With r2SCAN+rVV10 shifted to the HSE06 gap, we obtain for Mg2TeSe (space group P3m1) a refractive index at long wavelengths of 2.20, an electronic permittivity of 4.84, a refractive index at 589 nm of 2.31, a birefringence at long wavelengths of 0.028, a birefringence at 589 nm of 0.039 and an onset of direct absorption at 1 per μm of 3.15 eV.
Calculations on Ti3Al2O (space group P4132) with r2SCAN meta-GGA yield a volume of 13.6 Å³/atom.